Computed values

Formula; Space group; Functional; Result
La2GaAlO6; P4/mmm, tetragonal; MACE-MPA-0 (machine-learned potential); "unit cell volume 115.4 Å³; number of formula units Z 1; volume per atom 11.54 Å³"
TaRuPd4; F-43m, cubic; HISS; "unit cell volume 374.6 Å³; number of atoms in the cell 24"
LuZn3WN5; Ima2; r2SCAN meta-GGA; "unit cell volume (40 atoms) 497.2 Å³; volume per atom 12.43 Å³"
TaNbAl4; P2, monoclinic; PET-MAD-S 1.6 (machine-learned potential); "unit cell volume 297.6 Å³; number of formula units Z 3"
NaAgO; I4/mmm; DFT (PBE); unit cell volume (24 atoms) 428.6 Å³
InBAl2As4; Pm, monoclinic; DFT-LDA; unit cell volume (8 atoms) 167.2 Å³
WMo6; I4/mmm, tetragonal; r2SCAN meta-GGA; unit cell volume (Z = 2) 219.4 Å³
Mg2HgSe3; Cmc21, orthorhombic; HSEsol; "unit cell volume 639.6 Å³; number of formula units Z 4"
Ga4P3As; I-42m; DFT-LDA; "unit cell volume 324.8 Å³; number of formula units Z 2"
MgSc3N4; Pm-3m, cubic; r2SCAN meta-GGA; "unit cell volume 89.68 Å³; number of atoms in the cell 8; volume per atom 11.21 Å³"
CrAu2Pd; P4/mmm, tetragonal; DFT-LDA; "unit cell volume 60.78 Å³; number of atoms in the cell 4"
K2AlF5; P4/mmm, tetragonal; optB88-vdW; "unit cell volume 130.3 Å³; number of atoms in the cell 8; volume per atom 16.28 Å³"